Computed values

Q: What does r²SCAN+rVV10 give for C28H12F2I2N4S12 [P-1]?
A: The magnetic moment is 0.41 μB per formula unit.

Q: What does r²SCAN+rVV10 give for hexagonal LaBa2N2 [P63/mmc, no. 194] (remark: the magnetic order is undecided)?
A: The magnetic moment is 0.24 μB per formula unit.

Task: estimate the r²SCAN result for hexagonal Ru3LaB2 [P6/mmm, no. 191].
Answer: magnetic moment 0.00 μB per formula unit

Task: estimate the r²SCAN result for Y2Cu5Bi [P-6m2].
Answer: magnetic moment 0.00 μB per formula unit

Q: What does r²SCAN+U give for K2MoF6 [P-3m1] (remark: the magnetic order is undecided)?
A: The magnetic moment is 2.00 μB per formula unit.

Q: What does r²SCAN+D3(BJ) give for hexagonal V3WS8 [P-6m2, no. 187] (remark: another spin order may be lower)?
A: The magnetic moment is 2.87 μB per formula unit.

Q: What does r²SCAN give for triclinic Sr(HCO2)(OH) [P-1, no. 2]?
A: The magnetic moment is 0.00 μB per formula unit.

Task: estimate the r²SCAN result for tetragonal LuHO [P4/nmm, no. 129].
Answer: magnetic moment 0.00 μB per formula unit

Q: What does GGA-PBE give for rhombohedral LuGdN2 [R-3m, no. 166]?
A: The magnetic moment is 7.0 μB per formula unit.

Task: estimate the r²SCAN result for tetragonal WCsNF4 [P4cc, no. 103].
Answer: magnetic moment 0.00 μB per formula unit

Task: estimate the GGA-PBEsol result for tetragonal SnCrCu2S4 [I-42m, no. 121] (remark: other calculations of this phase find no net moment).
Answer: magnetic moment 2.09 μB per formula unit

Task: estimate the r²SCAN result for orthorhombic Co2La3Si2 [Pbcm, no. 57].
Answer: magnetic moment 0.00 μB per formula unit

Task: estimate the r²SCAN result for rhombohedral ScBiS3 [R3c, no. 161].
Answer: magnetic moment 0.00 μB per formula unit

Task: estimate the r²SCAN result for tetragonal RhRu2V5 [I4/mmm, no. 139].
Answer: magnetic moment 1.89 μB per formula unit

Task: estimate the PBEsol+SOC result for trigonal CuCo [P-3m1, no. 164] (remark: other calculations of this phase find no net moment).
Answer: magnetic moment 1.58 μB per formula unit

Q: What does r²SCAN give for monoclinic BaB2O6H4 [C2/m, no. 12]?
A: The magnetic moment is 0.00 μB per formula unit.